First-principles data

ordered Mg$_{0.5}$Cd$_{0.5}$Se [#160] / r²SCAN / hole polaron coupling constant α 1.3 / Frohlich parameter (electron) 0.57
ordered In$_{0.5}$Ga$_{1.5}$O$_3$ [#8] / r²SCAN / hole polaron coupling constant α 5.4 / Frohlich parameter (electron) 1.5